Calculated properties

r2SCAN meta-GGA gives tetragonal MnRh6Cu (space group P4/mmm) a C11 of 325 GPa, a C12 of 184 GPa, a C13 of 183 GPa, a C33 of 322 GPa, a C44 of 142 GPa and a C66 of 142 GPa.

r2SCAN meta-GGA gives orthorhombic ScRuPdZn (space group Pmmm) a C44 of 74.0 GPa, a C55 of 88.7 GPa and a C66 of 71.0 GPa.

r²SCAN+rVV10 gives triclinic C9H8O4S (space group P-1) a C11 of 23.5 GPa, a C12 of 8.8 GPa, a C13 of 16.8 GPa, a C22 of 33.0 GPa, a C23 of 11.3 GPa and a C33 of 26.1 GPa.

r2SCAN meta-GGA gives orthorhombic Ti3GeO8 (space group C222) a C44 of 56.4 GPa, a C55 of 112 GPa and a C66 of 57.4 GPa.

r2SCAN meta-GGA predicts that monoclinic Mg2Ag4Au3 (space group C2/m) has a C11 of 145 GPa, a C12 of 91.7 GPa, a C13 of 75.9 GPa, a C22 of 131 GPa, a C23 of 99.3 GPa and a C33 of 144 GPa.

r2SCAN meta-GGA gives Sc2Fe (space group I4/mmm) a C11 of 186 GPa, a C13 of 45.0 GPa, a C33 of 84.7 GPa, a C44 of 39.5 GPa and a C66 of 37.9 GPa.

r²SCAN+U predicts that monoclinic CuCr4O12 (space group C2) has a C46 of -2.3 GPa.

r²SCAN+rVV10 predicts that monoclinic TlAuCl4 (space group C2/c) has a C44 of 13.2 GPa, a C55 of 5.0 GPa, a C66 of 4.8 GPa, a C15 of 1.7 GPa, a C25 of 1.2 GPa and a C35 of -1.4 GPa.

r2SCAN meta-GGA predicts that hexagonal Zr3IrPt2Zn3 (space group P-62m) has a C11 of 241 GPa, a C12 of 139 GPa, a C13 of 150 GPa, a C33 of 130 GPa and a C44 of 68.1 GPa.

r2SCAN meta-GGA gives SrF2 (space group Pnma) a C11 of 118 GPa, a C12 of 43.1 GPa, a C13 of 51.7 GPa, a C22 of 114 GPa, a C23 of 54.4 GPa and a C33 of 140 GPa.

r2SCAN meta-GGA predicts that monoclinic SrTiGeO5 (space group P21/c) has a C11 of 198 GPa, a C12 of 69.9 GPa, a C13 of 63.4 GPa, a C22 of 272 GPa, a C23 of 76.5 GPa and a C33 of 201 GPa.

r²SCAN+rVV10 predicts that orthorhombic RbPbPS4 (space group P212121) has a C11 of 24.6 GPa, a C12 of 9.0 GPa, a C13 of 19.0 GPa, a C22 of 47.0 GPa, a C23 of 10.1 GPa and a C33 of 37.8 GPa.

r2SCAN meta-GGA gives monoclinic MnSn3S6 (space group P21/m) a C44 of 19.2 GPa, a C55 of 18.6 GPa, a C66 of 22.0 GPa, a C15 of -14.0 GPa, a C25 of -5.5 GPa and a C35 of -3.4 GPa.

r2SCAN meta-GGA predicts that Zr2Fe2Ni5 (space group C2/m) has a C46 of 8.1 GPa.

r2SCAN meta-GGA predicts that MoFeP2 (space group P63/mmc) has a C11 of 315 GPa, a C12 of 97.7 GPa, a C13 of 126 GPa, a C33 of 379 GPa and a C44 of 175 GPa.

r²SCAN+rVV10 gives monoclinic Sr6Bi2SbP (space group P21/c) a C44 of 16.4 GPa, a C55 of 11.1 GPa, a C66 of 18.1 GPa, a C15 of -0.6 GPa, a C25 of -2.3 GPa and a C35 of 2.5 GPa.